Calculations on Ce1 N2 Sr1 (space group Pmmn, orthorhombic) with r²SCAN yield a magnetic moment of 0.00 μB/formula unit.
Calculations on F5 Li5 Mn1 O1 (space group P-6m2, hexagonal) with r²SCAN+U yield a total magnetic moment per formula unit of 0.00 μB.
Calculations on Co1 Eu1 Fe1 P2 (space group I-4m2, tetragonal) with LDA (remark: another spin order may be lower) yield a magnetic moment of 6.77 μB/formula unit.
Calculations on Cu3 Se1 Te2 (space group Cmcm, orthorhombic) with r²SCAN+rVV10 yield a magnetic moment per formula unit of 0.00 μB.